Calculated properties

| Compound | Space group | System | Method | Cleavage energy [J/m²] |
|---|---|---|---|---|
| CrGaSe₃ | P2₁/m, monoclinic | 2D form, number of layers: 2 | rVV10 | 0.3 |
| GaSBr | Pmn2₁, orthorhombic | 2D form, number of layers: 2 | rVV10 | 0.3 |
| InBiS | C2/m, monoclinic | 2D form, number of layers: 5 | rVV10 | 0.4 |
| InBr₃ | C2/m, monoclinic | 2D form, number of layers: 2 | BEEF-vdW | 0.2 |